Computed values

When In2ZrS5 in P-3m1 is calculated with HSE06 (remark: or more), the HSE06 electron effective mass along the heaviest direction is 50 m_e.